{"formula": "Ag5MgSc6", "sg": "Immm", "xc": "DFT (r2SCAN)", "ε2 at 3 eV excluding the intraband (Drude) term": 8.2, "ε2 at 5 eV excluding the intraband (Drude) term": 5.7}
{"formula": "AlPr3N", "sg": "Pm-3m", "xc": "r²SCAN+rVV10", "ε2 at 0.5 eV excluding the intraband (Drude) term": 0.09, "ε2 at 0.75 eV excluding the intraband (Drude) term": 7.0, "ε2 at 1 eV excluding the intraband (Drude) term": 14, "ε2 at 1.25 eV excluding the intraband (Drude) term": 20, "ε2 at 1.5 eV excluding the intraband (Drude) term": 18, "ε2 at 2 eV excluding the intraband (Drude) term": 33}
{"formula": "BaCuIn2Ge", "sg": "I4mm", "xc": "DFT (r2SCAN)", "ε2 at 0.5 eV excluding the intraband (Drude) term": 25, "ε2 at 0.75 eV excluding the intraband (Drude) term": 18, "ε2 at 1 eV excluding the intraband (Drude) term": 11, "ε2 at 1.25 eV excluding the intraband (Drude) term": 20, "ε2 at 1.5 eV excluding the intraband (Drude) term": 24, "ε2 at 2 eV excluding the intraband (Drude) term": 25}
{"formula": "Co3ScC", "sg": "Pm-3m", "xc": "DFT (r2SCAN)", "ε2 at 0.5 eV excluding the intraband (Drude) term": 23, "ε2 at 0.75 eV excluding the intraband (Drude) term": 21, "ε2 at 1 eV excluding the intraband (Drude) term": 13, "ε2 at 1.25 eV excluding the intraband (Drude) term": 12, "ε2 at 1.5 eV excluding the intraband (Drude) term": 12, "ε2 at 2 eV excluding the intraband (Drude) term": 24}
{"formula": "Zr8Al2C3N3", "sg": "P-3m1", "xc": "DFT (r2SCAN)", "ε2 at 0.5 eV excluding the intraband (Drude) term": 52, "ε2 at 0.75 eV excluding the intraband (Drude) term": 46, "ε2 at 1 eV excluding the intraband (Drude) term": 33, "ε2 at 1.25 eV excluding the intraband (Drude) term": 23, "ε2 at 1.5 eV excluding the intraband (Drude) term": 22, "ε2 at 2 eV excluding the intraband (Drude) term": 24}
{"formula": "SrPd2AlSn", "sg": "P4/nmm", "xc": "DFT (r2SCAN)", "ε2 at 3 eV excluding the intraband (Drude) term": 5.5, "ε2 at 5 eV excluding the intraband (Drude) term": 5.7}
{"formula": "ScYLa2Te4", "sg": "P2/m", "xc": "r²SCAN+rVV10", "ε2 at 0.5 eV excluding the intraband (Drude) term": 16, "ε2 at 0.75 eV excluding the intraband (Drude) term": 5.2, "ε2 at 1 eV excluding the intraband (Drude) term": 3.7, "ε2 at 1.25 eV excluding the intraband (Drude) term": 3.3, "ε2 at 1.5 eV excluding the intraband (Drude) term": 3.1, "ε2 at 2 eV excluding the intraband (Drude) term": 3.1}
{"formula": "CuRh2V", "sg": "Fm-3m", "xc": "DFT (r2SCAN)", "ε2 at 3 eV excluding the intraband (Drude) term": 23, "ε2 at 5 eV excluding the intraband (Drude) term": 7.0}
{"formula": "Al12Cu7Sr2", "sg": "P-3", "xc": "DFT (r2SCAN)", "ε2 at 0.5 eV excluding the intraband (Drude) term": 113, "ε2 at 0.75 eV excluding the intraband (Drude) term": 66, "ε2 at 1 eV excluding the intraband (Drude) term": 48, "ε2 at 1.25 eV excluding the intraband (Drude) term": 37, "ε2 at 1.5 eV excluding the intraband (Drude) term": 29, "ε2 at 2 eV excluding the intraband (Drude) term": 27}
{"formula": "Al2Ir2CoCrV2", "sg": "P-4m2", "xc": "DFT (r2SCAN)", "ε2 at 0.5 eV excluding the intraband (Drude) term": 54, "ε2 at 0.75 eV excluding the intraband (Drude) term": 28, "ε2 at 1 eV excluding the intraband (Drude) term": 19, "ε2 at 1.25 eV excluding the intraband (Drude) term": 16, "ε2 at 1.5 eV excluding the intraband (Drude) term": 14, "ε2 at 2 eV excluding the intraband (Drude) term": 20}
{"formula": "Au2S", "sg": "P4/nmm", "xc": "r²SCAN+rVV10", "ε2 at 0.5 eV excluding the intraband (Drude) term": 0.06, "ε2 at 0.75 eV excluding the intraband (Drude) term": 2.9, "ε2 at 1 eV excluding the intraband (Drude) term": 4.6, "ε2 at 1.25 eV excluding the intraband (Drude) term": 6.8, "ε2 at 1.5 eV excluding the intraband (Drude) term": 5.9, "ε2 at 2 eV excluding the intraband (Drude) term": 7.3}
{"formula": "YCu2In", "sg": "P63/mmc", "xc": "DFT (r2SCAN)", "ε2 at 3 eV excluding the intraband (Drude) term": 12, "ε2 at 5 eV excluding the intraband (Drude) term": 7.8}
{"formula": "HgNa3Cs", "sg": "P2_1/m", "xc": "DFT (r2SCAN)", "ε2 at 3 eV excluding the intraband (Drude) term": 0.92, "ε2 at 5 eV excluding the intraband (Drude) term": 0.99}
{"formula": "InNb2B", "sg": "P6_3/mmc", "xc": "DFT (r2SCAN)", "ε2 at 3 eV excluding the intraband (Drude) term": 24, "ε2 at 5 eV excluding the intraband (Drude) term": 15}
{"formula": "La2TeS", "sg": "R-3m", "xc": "r²SCAN+rVV10", "ε2 at 0.5 eV excluding the intraband (Drude) term": 81, "ε2 at 0.75 eV excluding the intraband (Drude) term": 40, "ε2 at 1 eV excluding the intraband (Drude) term": 25, "ε2 at 1.25 eV excluding the intraband (Drude) term": 18, "ε2 at 1.5 eV excluding the intraband (Drude) term": 7.9, "ε2 at 2 eV excluding the intraband (Drude) term": 2.9}
{"formula": "Sn4Zn2Au", "sg": "R-3m", "xc": "DFT (r2SCAN)", "ε2 at 0.5 eV excluding the intraband (Drude) term": 167, "ε2 at 0.75 eV excluding the intraband (Drude) term": 146, "ε2 at 1 eV excluding the intraband (Drude) term": 98, "ε2 at 1.25 eV excluding the intraband (Drude) term": 50, "ε2 at 1.5 eV excluding the intraband (Drude) term": 37, "ε2 at 2 eV excluding the intraband (Drude) term": 22}
{"formula": "Ag5F", "sg": "Cmmm", "xc": "DFT (r2SCAN)", "ε2 at 0.5 eV excluding the intraband (Drude) term": 22, "ε2 at 0.75 eV excluding the intraband (Drude) term": 15, "ε2 at 1 eV excluding the intraband (Drude) term": 19, "ε2 at 1.25 eV excluding the intraband (Drude) term": 11, "ε2 at 1.5 eV excluding the intraband (Drude) term": 6.6, "ε2 at 2 eV excluding the intraband (Drude) term": 3.7}
{"formula": "IrNb2Ta", "sg": "Ama2", "xc": "DFT (r2SCAN)", "ε2 at 0.5 eV excluding the intraband (Drude) term": 81, "ε2 at 0.75 eV excluding the intraband (Drude) term": 70, "ε2 at 1 eV excluding the intraband (Drude) term": 63, "ε2 at 1.25 eV excluding the intraband (Drude) term": 42, "ε2 at 1.5 eV excluding the intraband (Drude) term": 42, "ε2 at 2 eV excluding the intraband (Drude) term": 38}
{"formula": "Ag3Pd2Ca3", "sg": "P-62m", "xc": "DFT (r2SCAN)", "ε2 at 3 eV excluding the intraband (Drude) term": 5.7, "ε2 at 5 eV excluding the intraband (Drude) term": 3.7}
{"formula": "PbRhCeH2", "sg": "P6_3/mmc", "xc": "DFT (r2SCAN)", "ε2 at 3 eV excluding the intraband (Drude) term": 12, "ε2 at 5 eV excluding the intraband (Drude) term": 7.6}
{"formula": "Zn2Pd4Y3", "sg": "C2/m", "xc": "DFT (r2SCAN)", "ε2 at 0.5 eV excluding the intraband (Drude) term": 81, "ε2 at 0.75 eV excluding the intraband (Drude) term": 46, "ε2 at 1 eV excluding the intraband (Drude) term": 37, "ε2 at 1.25 eV excluding the intraband (Drude) term": 30, "ε2 at 1.5 eV excluding the intraband (Drude) term": 20, "ε2 at 2 eV excluding the intraband (Drude) term": 12}
{"formula": "Sn4NiCa", "sg": "Cmcm", "xc": "DFT (r2SCAN)", "ε2 at 0.5 eV excluding the intraband (Drude) term": 72, "ε2 at 0.75 eV excluding the intraband (Drude) term": 50, "ε2 at 1 eV excluding the intraband (Drude) term": 42, "ε2 at 1.25 eV excluding the intraband (Drude) term": 36, "ε2 at 1.5 eV excluding the intraband (Drude) term": 28, "ε2 at 2 eV excluding the intraband (Drude) term": 24}
{"formula": "Cu3Ti2Si", "sg": "P6_3/mmc", "xc": "DFT (r2SCAN)", "ε2 at 0.5 eV excluding the intraband (Drude) term": 69, "ε2 at 0.75 eV excluding the intraband (Drude) term": 48, "ε2 at 1 eV excluding the intraband (Drude) term": 43, "ε2 at 1.25 eV excluding the intraband (Drude) term": 31, "ε2 at 1.5 eV excluding the intraband (Drude) term": 23, "ε2 at 2 eV excluding the intraband (Drude) term": 21}
{"formula": "clathrate-I Na4Si23", "xc": "DFT (r2SCAN)", "ε2 at 0.5 eV excluding the intraband (Drude) term": 40, "ε2 at 0.75 eV excluding the intraband (Drude) term": 18, "ε2 at 1 eV excluding the intraband (Drude) term": 9.9, "ε2 at 1.25 eV excluding the intraband (Drude) term": 4.0, "ε2 at 1.5 eV excluding the intraband (Drude) term": 3.0, "ε2 at 2 eV excluding the intraband (Drude) term": 1.8}
{"formula": "IrNi2Nb2", "sg": "P4/mbm", "xc": "DFT (r2SCAN)", "ε2 at 0.5 eV excluding the intraband (Drude) term": 37, "ε2 at 0.75 eV excluding the intraband (Drude) term": 37, "ε2 at 1 eV excluding the intraband (Drude) term": 34, "ε2 at 1.25 eV excluding the intraband (Drude) term": 38, "ε2 at 1.5 eV excluding the intraband (Drude) term": 27, "ε2 at 2 eV excluding the intraband (Drude) term": 27}
{"formula": "Ba2ZnSn3", "sg": "Fmmm", "xc": "DFT (r2SCAN)", "ε2 at 3 eV excluding the intraband (Drude) term": 12, "ε2 at 5 eV excluding the intraband (Drude) term": 6.3}
{"formula": "AgTlCsCl4", "sg": "Cmcm", "xc": "r²SCAN+rVV10", "ε2 at 3 eV excluding the intraband (Drude) term": 0.82, "ε2 at 5 eV excluding the intraband (Drude) term": 1.8}
{"formula": "IrY8Ge3Te4", "sg": "R-3m", "xc": "r²SCAN+rVV10", "ε2 at 0.5 eV excluding the intraband (Drude) term": 19, "ε2 at 0.75 eV excluding the intraband (Drude) term": 13, "ε2 at 1 eV excluding the intraband (Drude) term": 11, "ε2 at 1.25 eV excluding the intraband (Drude) term": 15, "ε2 at 1.5 eV excluding the intraband (Drude) term": 13, "ε2 at 2 eV excluding the intraband (Drude) term": 9.8}
{"formula": "Zn2AgRu", "sg": "P4/mmm", "xc": "DFT (r2SCAN)", "ε2 at 0.5 eV excluding the intraband (Drude) term": 6.9, "ε2 at 0.75 eV excluding the intraband (Drude) term": 9.7, "ε2 at 1 eV excluding the intraband (Drude) term": 16, "ε2 at 1.25 eV excluding the intraband (Drude) term": 21, "ε2 at 1.5 eV excluding the intraband (Drude) term": 22, "ε2 at 2 eV excluding the intraband (Drude) term": 14}
{"formula": "Ti2CuS4", "sg": "R-3m", "xc": "DFT (r2SCAN)", "ε2 at 0.5 eV excluding the intraband (Drude) term": 21, "ε2 at 0.75 eV excluding the intraband (Drude) term": 12, "ε2 at 1 eV excluding the intraband (Drude) term": 10, "ε2 at 1.25 eV excluding the intraband (Drude) term": 10, "ε2 at 1.5 eV excluding the intraband (Drude) term": 11, "ε2 at 2 eV excluding the intraband (Drude) term": 12}
{"formula": "BiMg4", "sg": "I4/m", "xc": "DFT (r2SCAN)", "ε2 at 0.5 eV excluding the intraband (Drude) term": 70, "ε2 at 0.75 eV excluding the intraband (Drude) term": 71, "ε2 at 1 eV excluding the intraband (Drude) term": 52, "ε2 at 1.25 eV excluding the intraband (Drude) term": 55, "ε2 at 1.5 eV excluding the intraband (Drude) term": 43, "ε2 at 2 eV excluding the intraband (Drude) term": 24}
{"formula": "InAu6Ca", "sg": "Amm2", "xc": "DFT (r2SCAN)", "ε2 at 3 eV excluding the intraband (Drude) term": 5.7, "ε2 at 5 eV excluding the intraband (Drude) term": 5.0}